Simulation summary

rubidium platinum iodide (Rb2PtI6) [Fm-3m], conduction electrons / HSE06 with spin–orbit coupling / maximum power factor divided by relaxation time at 300 K 6.9 ×10¹⁰ W/(m K² s) / maximum power factor divided by relaxation time at 600 K 18 ×10¹⁰ W/(m K² s) / maximum power factor divided by relaxation time at 900 K 30 ×10¹⁰ W/(m K² s)
silver beryllium tin selenide (Ag2BeSnSe4) [I-42m], holes / HSE06 with spin–orbit coupling / maximum power factor divided by relaxation time at 300 K 14 ×10¹⁰ W/(m K² s) / maximum power factor divided by relaxation time at 600 K 38 ×10¹⁰ W/(m K² s) / maximum power factor divided by relaxation time at 900 K 56 ×10¹⁰ W/(m K² s)